Simulation summary

compound	symmetry	method	result
GaInSb2	#156	DFT (PBEsol)	unit cell volume (4 atoms) 125.5 Å³
Mo2TaNb	#225	LAK	cell volume 278.8 Å³; number of atoms in the cell 16
TiPdPb	F-43m	DFT (r2SCAN)	unit cell volume 246.3 Å³; number of formula units Z 4
B2SO6	#14	r²SCAN+rVV10	unit cell volume (Z = 4) 388.4 Å³; volume per atom 10.79 Å³
GaAlAsBi	#25	DFT (r2SCAN)	unit cell volume (Z = 1) 108.7 Å³
BiScBa2O6	#225	WC	cell volume V (40 atoms) 583.3 Å³; volume per atom 14.58 Å³
HgMg5Cd6S6Te6	#157	DFT (PBEsol)	cell volume V (24 atoms) 689.5 Å³
SrBa3Na4As4	#215	CAM-B3LYP	volume of the unit cell (12 atoms) 408.8 Å³; volume per atom 34.06 Å³
ZrSe2S	P21/m	r²SCAN+rVV10	unit cell volume (Z = 2) 182.0 Å³
In2CdLiCl5	#36	r²SCAN+rVV10	unit cell volume (Z = 4) 923.0 Å³
Zn5Rb2Sb4	#63	r²SCAN+rVV10	cell volume V 1151 Å³; number of atoms in the cell 44
LuLa3O6	#156	PET-OMat-S (machine-learned potential)	volume of the conventional unit cell 156.3 Å³; number of atoms in the cell 10; volume per atom 15.63 Å³
Sn2Cu2CaTe4	#119	r²SCAN+rVV10	cell volume 1018 Å³; number of formula units Z 4
BaPt2Li4	I4/mmm	SCAN	unit-cell volume (14 atoms) 235.8 Å³
Tl5Cu4Sc10S20	Cmcm	r²SCAN+rVV10	unit cell volume (Z = 4) 3190 Å³
MoNbTa2P4	#156	PET-OMAD-S (machine-learned potential)	cell volume V 120.8 Å³; number of atoms in the cell 8
ZnCO3	Pnma	DFT (r2SCAN)	volume of the conventional unit cell 193.0 Å³; number of atoms in the cell 20
trigonal Bi2Pt	#157	MACE-MPA-0 (machine-learned potential)	volume of the unit cell (9 atoms) 244.7 Å³
ZnZr4Mg	#123	DFT (r2SCAN)	unit cell volume (6 atoms) 131.1 Å³
AlPd2Mg3La2	#8	DFT (r2SCAN)	cell volume 366.7 Å³; number of atoms in the cell 16
CuSe	#216	PET-MAD-S 1.6 (machine-learned potential)	unit-cell volume 160.3 Å³; number of formula units Z 4
Zr6CN5	#164	DFT (PBE)	cell volume V 147.6 Å³; number of formula units Z 1
wurtzite BeO	#186	PET-OMAD-S (machine-learned potential)	volume of the unit cell (4 atoms) 27.51 Å³
Pb3SiGe4	#38	vdW-DF-cx	unit cell volume 470.9 Å³; number of formula units Z 2; volume per atom 29.43 Å³